{"formula": "Na2LiCaCuMo3O12", "sg": "Ibca", "xc": "r²SCAN", "unit cell volume (Z = 8) [Å³]": 2056}
{"formula": "Ti2CrIr2CuGa2", "sg": "Fmm2", "xc": "PBEsol", "unit cell volume (Z = 8) [Å³]": 869.5, "volume per atom [Å³]": 13.59}
{"formula": "Sn4Ge3Pb2Si", "sg": "R3m", "xc": "rev-vdW-DF2", "unit cell volume (hexagonal axes, 30 atoms) [Å³]": 983.2}
{"formula": "AgIn", "sg": "P6/mmm", "xc": "PBEsol", "unit cell volume (Z = 3) [Å³]": 133.0}
{"formula": "MgAu2", "sg": "I4/mmm", "xc": "r²SCAN", "unit cell volume [Å³]": 105.1, "number of atoms in the cell": 6}
{"formula": "Cr3TeBr4Cl3", "sg": "P3m1", "xc": "r2SCAN+rVV10", "unit cell volume [Å³]": 279.8, "number of formula units Z": 1}
{"formula": "In3AlN4", "sg": "Pmc2_1", "xc": "LDA", "unit cell volume [Å³]": 221.4, "number of formula units Z": 2, "volume per atom [Å³]": 13.84}
{"formula": "Sc15PdGe32", "sg": "Cm", "xc": "r²SCAN", "unit cell volume (Z = 2) [Å³]": 1764}
{"formula": "Ti2Pt3Al2Ge2", "sg": "P3m1", "xc": "r²SCAN", "unit cell volume [Å³]": 157.8, "number of formula units Z": 1}
{"formula": "Sr2MgCdSn4O12", "sg": "R3", "xc": "HSE06", "unit cell volume (hexagonal axes) [Å³]": 801.0, "number of atoms in the cell": 60, "volume per atom [Å³]": 13.35}
{"formula": "Pd3Te", "sg": "Cmcm", "xc": "r²SCAN", "unit cell volume (Z = 4) [Å³]": 278.7, "volume per atom [Å³]": 17.42}
{"formula": "SrCaPb2O6", "sg": "I-42m", "xc": "SevenNet-l3i5 (machine-learned potential)", "unit cell volume [Å³]": 299.2, "number of atoms in the cell": 20}
{"formula": "CoMn7", "sg": "Fm-3m", "xc": "PET-OMat-S (machine-learned potential)", "unit cell volume (Z = 4) [Å³]": 356.7}
{"formula": "Cd8S6TeSe", "sg": "Pm", "xc": "LDA", "unit cell volume (16 atoms) [Å³]": 407.6}
{"formula": "Na2MgCl2Br2", "sg": "Cmmm", "xc": "vdW-DF2", "unit cell volume [Å³]": 370.9, "number of formula units Z": 2}
{"formula": "Lu3MnC4", "sg": "Immm", "xc": "r²SCAN", "unit cell volume [Å³]": 204.3, "number of atoms in the cell": 16}